Computed values

K2MnU3O11 (R-3c) | r2SCAN+U | unit cell volume (hexagonal axes, Z = 6) 1495 Å³ | volume per atom 14.66 Å³
La2YFe3Si6 (C2/m) | HSE06 | conventional cell volume (24 atoms) 412.8 Å³
NiRhHg4 (I4/mmm) | PET-OMat-S (machine-learned potential) | unit cell volume (12 atoms) 256.8 Å³ | volume per atom 21.40 Å³
PtNaPS2O2 (Ima2) | r2SCAN+D3(BJ)-ATM | unit cell volume (28 atoms) 603.6 Å³